DFT results

| Formula | Symmetry | Theory | Result | experiment |
|---|---|---|---|---|
| B1 hafnium monocarbide | - | r2SCAN | E_f -1.09 eV atom⁻¹ | formation enthalpy = -226 kJ/mol (298 K) |
| AcO6RhRu | P312 | r2SCAN | μ_0M 0.19 T; P(E_F) 100 % | - |